According to SOGGA, a neutral Te self-interstitial in tetragonal calcium lanthanum telluride (CaLa4Te5) (#87) (30 atoms per supercell, pure elements as reference) (remark: doubtful: it includes the strain energy of another functional's geometry) has a ΔEf of 1.02 eV.